{"compound": "SbAs3Se6", "space_group": "P21", "method": "r²SCAN+rVV10", "conventional cell volume [Å³]": 542.4, "number of atoms in the cell": 20}
{"compound": "In2GaTeSe2", "space_group": "P3m1", "method": "r²SCAN+D3(BJ)", "conventional cell volume (12 atoms) [Å³]": 357.7, "volume per atom [Å³]": 29.81}